DFT results

Compound & Symmetry & Method & Result \\
\hline
GaZnAu$_2$Mg & P3m1 & PBEsol & unit cell volume 90.16 Å³; number of atoms in the cell 5; volume per atom 18.03 Å³ \\
Hf$_4$N$_4$At$_3$Br & Fmm2 & rVV10 & cell volume V (Z = 4) 1186 Å³ \\
KGeP & R3m & r²SCAN & cell volume (hexagonal axes, 9 atoms) 227.0 Å³; volume per atom 25.22 Å³ \\
CrI$_2$ & C2/m & r2SCAN+U+rVV10 & volume of the conventional unit cell (6 atoms) 202.5 Å³ \\
Bi$_4$P$_4$Se$_8$TeS$_3$ & Pm & PET-MAD-S 1.6+D3(BJ) (machine-learned potential) & unit cell volume (20 atoms) 518.8 Å³ \\
PbMg$_2$O$_4$ & C2/m & r²SCAN & volume of the unit cell (Z = 2) 169.9 Å³; volume per atom 12.14 Å³ \\
Al$_2$GaN$_3$ & Cc & SevenNet-0 (machine-learned potential) & unit cell volume 264.0 Å³; number of formula units Z 4 \\
AuLaNaAs & F$\bar{4}$3m & SCAN & unit cell volume (16 atoms) 383.8 Å³; volume per atom 23.99 Å³ \\
Ta$_2$Ti & P$\bar{3}$m1 & EAM (force field) & unit cell volume 53.68 Å³; number of atoms in the cell 3 \\
SnPbKCsBr$_2$Cl$_4$ & P$\bar{1}$ & r2SCAN+rVV10 & cell volume (20 atoms) 676.8 Å³ \\
CdHgSe$_2$ & Pmc2$_1$ & Stillinger-Weber (force field) & unit cell volume 223.3 Å³; number of formula units Z 2 \\
Au$_6$Rb$_2$SiGe & R3m & r²SCAN & cell volume (hexagonal axes) 721.2 Å³; number of atoms in the cell 30 \\
InAl5As4Sb2 & P3m1 & SOGGA & unit cell volume (12 atoms) 306.0 Å³ \\
Lu$_7$CsS$_{11}$ & Cmce & r2SCANh & cell volume (Z = 8) 3850 Å³ \\
AgPd$_4$Ca$_5$ & P4/mmm & r²SCAN & cell volume V 222.1 Å³; number of atoms in the cell 10 \\
Pd2Al3 & P63/mmc & PBEsol & conventional cell volume (10 atoms) 168.0 Å³ \\